Calculations on PbGaRh2Y (P4/nmm) with MACE-MPA-0 (machine-learned potential) yield a conventional cell volume of 204.7 Å³ and a number of formula units Z of 2. With PBE+U, we obtain for FeSrB3O7 (Cmme) a conventional cell volume (Z = 4) of 455.5 Å³. Calculations on SiGe (P63/mmc) with DFT (PBEsol) yield a conventional cell volume of 70.95 Å³ and a number of formula units Z of 2. Calculations on Ga2Hf3 (P4/mbm) with DFT (r2SCAN) yield a conventional cell volume (10 atoms) of 191.1 Å³. With DFT (PBE), we obtain for In3BN4 (Pm) a conventional cell volume (8 atoms) of 106.4 Å³. With HSEsol, we obtain for Cd8Hg3GeS12 (P1) a conventional cell volume (24 atoms) of 597.1 Å³. With DFT (r2SCAN), we obtain for NbNi2Zn3 (P4/mmm) a conventional cell volume (6 atoms) of 77.94 Å³. With r²SCAN+rVV10, we obtain for HfTe6Cl6 (Pbcm) a conventional cell volume (52 atoms) of 1574 Å³ and a volume per atom of 30.26 Å³. Calculations on Cu2SrO4 (I41/a) with DFT (PBE) yield a conventional cell volume (28 atoms) of 348.6 Å³. Calculations on K2PoI6 (I4/m) with DFT (r2SCAN) yield a conventional cell volume of 804.1 Å³ and a number of atoms in the cell of 18. With DFT (r2SCAN), we obtain for AgCu5Ca4 (C2/m) a conventional cell volume (Z = 2) of 410.2 Å³. Calculations on In2ScN3 (P3m1) with PET-OMAD-S (machine-learned potential) yield a conventional cell volume (Z = 1) of 90.29 Å³ and a volume per atom of 15.05 Å³. With DFT (PBEsol), we obtain for TlHgCl3 (Pnma) a conventional cell volume (20 atoms) of 544.2 Å³. With DFT (r2SCAN), we obtain for osbornite (titanium nitride) a conventional cell volume of 76.26 Å³ and a number of atoms in the cell of 8. With PET-MAD-S 1.6 (machine-learned potential), we obtain for AlCdCsP2 (C2/m) a conventional cell volume (20 atoms) of 564.1 Å³. With DFT (PBEsol), we obtain for AgCuSc2 (P4/mmm) a conventional cell volume (4 atoms) of 71.68 Å³ and a volume per atom of 17.92 Å³.